According to DFT-r2SCAN, Ba₅Ru₂O₉Cl₂ (P6₃/mmc, #194) has a B/G ratio of 2.39, a longitudinal sound velocity of 4.21 km s⁻¹, a S-wave velocity VS of 2.18 km s⁻¹, an average elastic wave velocity vm of 2.44 km s⁻¹, a T_Debye of 266 K and a minimum lattice contribution to the thermal conductivity of 0.64 W/m-K.
According to DFT-r2SCAN, Al2GaSb3 (R3) has a lowest optical-branch frequency at the BZ center (negative for an imaginary mode) of 48.26 cm-1.
According to MACE-MPA-0 (machine-learned potential), Ba₂SrRuO₆ (R3̄, #148) (remark: without LO-TO splitting) has a highest Γ-point phonon frequency of 685 cm-1.
According to B1WC, Y₂Sc₃GaN₆ (Pm, #6) has a calculated direct gap Eg,dir of 1.269 eV.
At the r2SCAN+U level, Sr₂VWO₆ (Fm3̄m, #225) shows a W–O nearest-neighbor distance of 1.93 Å, a V–O nearest-neighbor distance of 2.04 Å and a Sr–O nearest-neighbor distance of 2.80 Å.
According to DFT-r2SCAN, Mg6Ni16As7 (Fm-3m) (remark: metallic, and in good metals electrons carry most of the heat) has a B/G ratio of 2.48, a longitudinal sound velocity of 5.69 km s⁻¹, a S-wave velocity VS of 2.91 km s⁻¹, an average elastic wave velocity vm of 3.26 km s⁻¹, a T_Debye of 415 K and a minimum lattice contribution to the thermal conductivity of 1.2 W/m-K.
At the DFT-r2SCAN level, the (331) Co₂FeGa surface (Fm3̄m, #225) shows a work function Φ of 4.39 eV.
At the r2SCAN+U level, CsVO(PO₄) (P2₁2₁2₁, #19) shows a θCW of 1.7 K.
At the DFT-r2SCAN level, NbRuRhIr (Pmmm, #47) shows a bulk modulus B0 of 301 GPa.
According to DFT-PBEsol, Ca2OTe (P4/nmm) (remark: doubtful: two programs disagree under PBEsol) has a formation energy per atom of -2.34 eV atom⁻¹.
According to DFT-PBEsol, CuBiOTe (P4/nmm, #129) (+1.5% [100] uniaxial strain) has a lowest optical-branch frequency at the BZ center (negative for an imaginary mode) of 44.79 cm-1.
According to HSE06 with spin–orbit coupling, Fe2P-type Pt₂Ge has a σa/τ (undoped, 300 K) of 280 ×10¹⁸ per Ω m s, a σa/τ (undoped, 600 K) of 280 ×10¹⁸ per Ω m s, a σa/τ (undoped, 900 K) of 280 ×10¹⁸ per Ω m s, an intrinsic c-axis conductivity per unit relaxation time (σc/τ) at T = 300 K of 570 ×10¹⁸ per Ω m s, an intrinsic c-axis conductivity per unit relaxation time (σc/τ) at T = 600 K of 570 ×10¹⁸ per Ω m s and an intrinsic c-axis conductivity per unit relaxation time (σc/τ) at T = 900 K of 560 ×10¹⁸ per Ω m s.
At the r2SCAN+rVV10 level, a film of AgGaS₂ (110) on ZnSiAs₂ (110), fit 2 (remark: this method missed its lab check) shows a VBM of AgGaS₂ relative to ZnSiAs₂ of -0.65 eV and a CBM of AgGaS₂ relative to ZnSiAs₂ of -0.40 eV.
According to r2SCAN with spin–orbit coupling, mobile electrons in CaAgVO₄ (Pnma, #62) has a Seebeck coefficient α for a doping density of 1e+18/cm³ at 300 K of -607 uV/K, a Seebeck coefficient α for a doping density of 1e+19/cm³ at 300 K of -409 uV/K, a Seebeck coefficient α for a doping density of 1e+20/cm³ at 300 K of -218 uV/K and a Seebeck coefficient α for a doping density of 1e+21/cm³ at 300 K of -70 uV/K.
According to r2SCAN+rVV10, Cr₂Se₂ICl (Pmm2, #25) has a distance to the convex hull of 23 meV atom⁻¹, an atomisation energy per atom of 3.55 eV atom⁻¹, a crystal density of 4.83 g cm⁻³ and a ΔHf (incl. SOC) of -0.939 eV atom⁻¹.
According to r2SCAN+U, CaYPuO₆ (P3̄1c, #163) has a Ca-site Vzz of 1.29 ×10²¹ V/m², a η of the EFG at Ca of 0.00, a Ca quadrupolar coupling constant CQ (absolute value) of 1.28 MHz, a maximum calcium nuclear quadrupole resonance (NQR) frequency of 0.274 MHz, an Y-site Vzz of 9.30 ×10²¹ V/m² and a η of the EFG at Y of 0.00.